Calculated properties

SevenNet-l3i5 (machine-learned potential) run on Ta2Nb4Mo5W (space group Cm, monoclinic) finished: conventional cell volume (24 atoms) = 408.5 Å³